crystal, space group, theory, band center of the strongest IR absorption [cm^-1], highest infrared intensity among the vibrational modes [km/mol], total infrared intensity [km/mol], maximum polar-mode LO frequency ω_LO [cm^-1]
anti-Ruddlesden–Popper Ca4Bi2O, -, r²SCAN+rVV10 and r²SCAN, 328, 1809, 3812, 374
orthorhombic VO2, Pbca, r²SCAN+U and HSE06, 289, 756, 4885, 893
rhombohedral KSb(PO4)2, R-3, r²SCAN, 959, 4151, 8067, 1289
α-FeSO4, Cmcm, r²SCAN+U and HSE06, 1024, 1200, 4112, 1246
orthorhombic Ca2SnO4, Pbam, r²SCAN, 345, 1634, 4567, 654
witherite (BaCO3), Pnma, r²SCAN, 1430, 1250, 3126, 1532
orthorhombic CdBe2Se3, Fdd2, r²SCAN, 439, 418, 2589, 536
Gd3YO6, R-3, r²SCAN and HSE06, 304, 2756, 8352, 614
orthorhombic Rb2Be2Si2O7, Pnn2, r²SCAN, 1055, 1900, 8887, 1195
monoclinic NiFeSe4, P21/c, r²SCAN and PBEsol+U, 283, 212, 646, 295
rhombohedral Bi2TeS2, R3m, r²SCAN+rVV10 and r²SCAN, 91, 2632, 4141, 245
cubic CaCu3Ga2Sb2O12, Pn-3, r²SCAN and HSE06, 505, 5012, 13729, 742
monoclinic BiAsTe3, P21/m, r²SCAN+rVV10 and r²SCAN, 53, 1156, 3241, 196
demicheleite-(I) (BiSI), Pnma, r²SCAN+rVV10 and r²SCAN, 192, 376, 1012, 299
K2MoCl6, C2/m, r²SCAN+U+rVV10 and HSE06, 333, 363, 1403, 370
orthorhombic Eu(SeO3)Cl, Pnma, r²SCAN and HSE06, 698, 1193, 4206, 891
orthorhombic Ca4NF5, Immm, r²SCAN, 386, 845, 4166, 558
MgP3O9, Cc, r²SCAN and HSE06, 943, 4413, 14731, 1333
hexagonal Sr5V3O13, P63/m, r²SCAN and HSE06, 799, 5520, 12550, 916
trigonal LaTiSbO6, P-31c, r²SCAN, 404, 2456, 9782, 714
Ni(SO4)2, C2/m, r²SCAN+U+rVV10 and PBEsol+U, 558, 3574, 11726, 1287
tetragonal Bi2CuO4, I4cm, r²SCAN and HSE06, 486, 1999, 5015, 644
rhombohedral LiOsF6, R-3, r²SCAN and HSE06, 610, 838, 2436, 700
ZnZrNb2O8, P2, r²SCAN, 566, 2959, 18022, 840